First-principles data

tetragonal NbV3O10 (P-4m2)
functional: r²SCAN+rVV10 and r²SCAN
mean electronic permittivity: 5.28

monoclinic Ga2Ge2O7 (C2/m)
functional: DFT (r2SCAN)
mean electronic permittivity: 3.57

SrCa3Ge2 (Pmc21)
functional: DFT (r2SCAN)
mean electronic permittivity: 12.60